- tetragonal Gd2Ba3O7 (I4/mmm), Gd-155 Mossbauer data: r2SCAN meta-GGA isomer shift against a source in SmPd3 (Gd) 0.03 mm/s, quadrupole coupling (Gd) 3.35 mm/s, field gradient Vzz (Gd) 7.60 ×10²¹ V/m², field gradient's asymmetry (Gd) 0.00
- Ruddlesden-Popper Mn2Gd2BaO7 (P42/mnm), Gd-155 Mossbauer data: r2SCAN meta-GGA isomer shift against a source in SmPd3 (Gd) 0.54 mm/s, quadrupole coupling (Gd) -5.34 mm/s, field gradient Vzz (Gd) -12.1 ×10²¹ V/m², field gradient's asymmetry (Gd) 0.87
- monoclinic Mo2Gd2C3 (C2/m), Gd-155 Mossbauer data: r2SCAN meta-GGA isomer shift against a source in SmPd3 (Gd) 0.44 mm/s, quadrupole coupling (Gd) -3.89 mm/s, field gradient Vzz (Gd) -8.85 ×10²¹ V/m², field gradient's asymmetry (Gd) 0.55
- cubic Ni2GdO4 (Fd-3m), Gd-155 Mossbauer data: r2SCAN meta-GGA isomer shift against a source in SmPd3 (Gd) 0.31 mm/s, quadrupole coupling (Gd) 0.00 mm/s